crystal & space group & case & theory & remark & result & measured \\
\hline
Mg2Cr3VS8 & R-3m & - & r²SCAN & - & molar heat capacity at constant volume at 50 K 42 J/(mol K); molar heat capacity at constant volume at 100 K 143 J/(mol K); molar heat capacity at constant volume at 200 K 265 J/(mol K); molar heat capacity at constant volume at 298 K 307 J/(mol K); molar heat capacity at constant volume at 600 K 337 J/(mol K); molar heat capacity at constant volume at 1000 K 344 J/(mol K) & - \\
Sc₄ZnGaO & Cmcm, no. 63 & - & r²SCAN & - & energy above the hull (EAH) 95 meV/atom; cohesive energy 4.53 eV per atom; DOS at the Fermi level 0.48 per eV per atom; γ_band 7.98 mJ/(mol K²); mass density 4.29 g/cm^3 & - \\
Sr3TiV2O9 & C2 & - & r2SCAN+U & - & S_vib(50 K) 16 J/(mol K); S_vib(100 K) 76 J/(mol K); S_vib(200 K) 204 J/(mol K); S_vib(298 K) 314 J/(mol K); S_vib(600 K) 542 J/(mol K); S_vib(1000 K) 726 J/(mol K) & - \\
ThPdAl3 & I4mm & element: Al & r2SCAN, harmonic, at constant volume & - & constant-volume heat capacity at 298 K (r2SCAN, harmonic approximation) 113.5 J/(mol K) & - \\
PtCu2Zn8 & Imm2 & - & r²SCAN & - & energy above the hull (EAH) 76 meV/atom; cohesive energy 2.45 eV per atom; DOS at the Fermi level 0.25 per eV per atom; γ_band 6.5 mJ/(mol K²); mass density 9.18 g/cm^3; formation enthalpy with spin-orbit coupling -0.153 eV per atom & - \\
La₂C₂Cl & C2/c, no. 15 & - & r²SCAN & - & energy above the hull (EAH) 0.0 meV/atom; cohesive energy 6.03 eV per atom; DOS at the Fermi level 0.25 per eV per atom; γ_band 2.90 mJ/(mol K²); mass density 5.31 g/cm^3 & - \\
Sc₂CoAs & Amm2, no. 38 & +2.4% biaxial strain in the (010) plane, other dimensions held & PBEsol+DMFT & - & electronic specific-heat coefficient γ 7.804 mJ/(mol K²) & - \\
AgPtRhO4 & Imma & - & r²SCAN & - & S_vib(50 K) 14.0 J/(mol K); S_vib(100 K) 41.3 J/(mol K); S_vib(200 K) 93.8 J/(mol K); S_vib(298 K) 140.0 J/(mol K); S_vib(600 K) 244.3 J/(mol K); S_vib(1000 K) 329.0 J/(mol K) & - \\
ZrTaV₄ & F4̄3m, no. 216 & 1 + 1 superlattice & PBEsol+DMFT & - & electronic specific-heat coefficient γ 36.240 mJ/(mol K²) & - \\
LuTaP₂ & P6₃/mmc, no. 194 & - & r2SCAN, harmonic & - & ω_upper/ω_lower of the lowest phonon gap (r2SCAN, 1 for no gap) 1.62; zero-point energy (r2SCAN) 41.0 meV/atom; r2SCAN vibrational entropy at 298 K 113.6 J/(mol K) & - \\
MgAg₅In₂ & I4/mmm, no. 139 & - & r²SCAN & - & energy above the hull (EAH) 27 meV/atom; cohesive energy 2.69 eV per atom; DOS at the Fermi level 0.26 per eV per atom; γ_band 4.80 mJ/(mol K²); mass density 8.83 g/cm^3 & - \\
TiSn₂O₄ & P4₂/mbc, no. 135 & - & r²SCAN & - & S_vib(50 K) 19.6 J/(mol K); S_vib(100 K) 52.5 J/(mol K); S_vib(200 K) 116.2 J/(mol K); S_vib(298 K) 167.3 J/(mol K); S_vib(600 K) 275.8 J/(mol K); S_vib(1000 K) 361.9 J/(mol K) & - \\
TiMn₄Al₃ & P4/mmm, no. 123 & - & r²SCAN & - & energy above the hull (EAH) 52 meV/atom; cohesive energy 3.82 eV per atom; DOS at the Fermi level 0.52 per eV per atom; γ_band 9.76 mJ/(mol K²); mass density 5.10 g/cm^3 & - \\
BaSi₇P₁₀ & P1, no. 1 & - & r²SCAN & - & S_vib(50 K) 31 J/(mol K); S_vib(100 K) 106 J/(mol K); S_vib(200 K) 266 J/(mol K); S_vib(298 K) 401 J/(mol K); S_vib(600 K) 682 J/(mol K); S_vib(1000 K) 905 J/(mol K) & - \\
amorphous Zn46In32Ga22 oxide & - & - & r2SCAN+rVV10 & a learned potential made the glass & vibrational contribution to the entropy at 300 K 2.68 k_B per atom; E_ZPE 61.2 meV/atom & - \\
TaNi₂Pt & Cmcm, no. 63 & - & r²SCAN & - & energy above the hull (EAH) 25 meV/atom; cohesive energy 6.25 eV per atom; DOS at the Fermi level 0.49 per eV per atom; γ_band 4.60 mJ/(mol K²); mass density 15.45 g/cm^3; formation enthalpy with spin-orbit coupling -0.514 eV per atom & - \\
MgIrSn & F-43m & - & r²SCAN & - & energy above the hull (EAH) 11 meV/atom; cohesive energy 4.43 eV per atom; DOS at the Fermi level 0.49 per eV per atom; γ_band 3.45 mJ/(mol K²); mass density 9.18 g/cm^3; formation enthalpy with spin-orbit coupling -0.376 eV per atom & - \\
SnTiSSe₃ & Pm, no. 6 & - & PBEsol+DMFT & - & electronic specific-heat coefficient γ 3.132 mJ/(mol K²) & - \\
BaCaAu₂Ga₂ & P3̄m1, no. 164 & - & r²SCAN & - & energy above the hull (EAH) 42 meV/atom; cohesive energy 3.49 eV per atom; DOS at the Fermi level 0.73 per eV per atom; γ_band 10.26 mJ/(mol K²); mass density 7.95 g/cm^3; formation enthalpy with spin-orbit coupling -0.731 eV per atom & - \\
HfZrCO & P4/mmm, no. 123 & - & r²SCAN & - & entropy at 298.15 K 93.76 J/(mol K) & - \\
BaSrGa2Al2 & P4mm & - & r²SCAN & - & energy above the hull (EAH) 13 meV/atom; cohesive energy 3.23 eV per atom; DOS at the Fermi level 0.16 per eV per atom; γ_band 2.22 mJ/(mol K²); mass density 4.37 g/cm^3 & - \\
WRu2Zn & P4/mmm & - & r²SCAN & - & energy above the hull (EAH) 57 meV/atom; cohesive energy 5.63 eV per atom; DOS at the Fermi level 0.47 per eV per atom; γ_band 4.44 mJ/(mol K²); mass density 13.27 g/cm^3; formation enthalpy with spin-orbit coupling -0.113 eV per atom & - \\
CaP₂N₄ & Cc, no. 9 & - & r²SCAN & - & S_vib(50 K) 3.5 J/(mol K); S_vib(100 K) 17.5 J/(mol K); S_vib(200 K) 53.2 J/(mol K); S_vib(298 K) 88.2 J/(mol K); S_vib(600 K) 176.4 J/(mol K); S_vib(1000 K) 256.2 J/(mol K) & - \\
(010)-oriented NiGeP₃ surface & Cc, no. 9 & 5.3 Å film & PBEsol+DMFT & - & electronic specific-heat coefficient γ 7.930 mJ/(mol K²) & - \\
NbO & Pm3̄m, no. 221 & at 5 GPa & PBEsol+DMFT & - & electronic specific-heat coefficient γ 2.542 mJ/(mol K²) & NbO (ordered defect NaCl, Pm-3m) at ambient pressure: Sommerfeld coefficient 2.48 mJ/(mol K²) \\
Sr₃Zn₅ & C2/m, no. 12 & - & r²SCAN & - & energy above the hull (EAH) 90 meV/atom; cohesive energy 1.74 eV per atom; DOS at the Fermi level 0.63 per eV per atom; γ_band 11.76 mJ/(mol K²); mass density 4.61 g/cm^3 & - \\
Sc3TiRh4 & P4/mmm & - & r²SCAN & - & energy above the hull (EAH) 15 meV/atom; cohesive energy 5.81 eV per atom; DOS at the Fermi level 0.65 per eV per atom; γ_band 12.16 mJ/(mol K²); mass density 7.65 g/cm^3 & - \\
YVSi & Pnma, no. 62 & double counting: fixed, bands: r2scan, kelvin: 600 & r2SCAN+DMFT at 600 K with a fixed double counting & - & minimum of the magnetic-ion character at the VBM and at the CBM (DMFT, 0 if gapless or if the gap is set by a wide band) 0.00 %; electronic heat capacity coefficient by DMFT 16.2 mJ/(mol K²) & - \\
TbNi₄Cd & F4̄3m, no. 216 & - & r²SCAN & - & energy above the hull (EAH) 0.0 meV/atom; DOS at the Fermi level 0.49 per eV per atom; γ_band 6.96 mJ/(mol K²); mass density 9.94 g/cm^3; total magnetization excluding 4f moments 0.64 μB per formula unit & - \\
Hf5VSi4 & P4/m & - & r²SCAN & - & energy above the hull (EAH) 30 meV/atom; cohesive energy 6.31 eV per atom; DOS at the Fermi level 0.39 per eV per atom; γ_band 9.1 mJ/(mol K²); mass density 10.15 g/cm^3; formation enthalpy with spin-orbit coupling -0.801 eV per atom & - \\
Co₂NiAl & Fm3̄m, no. 225 & - & PBEsol+DMFT & - & electronic specific-heat coefficient γ 49.40 mJ/(mol K²) & - \\
CrPd₉Te₂ & P4/mmm, no. 123 & - & r²SCAN & - & energy above the hull (EAH) 75 meV/atom; cohesive energy 3.91 eV per atom; DOS at the Fermi level 0.80 per eV per atom; γ_band 22.7 mJ/(mol K²); mass density 10.89 g/cm^3; formation enthalpy with spin-orbit coupling -0.155 eV per atom & - \\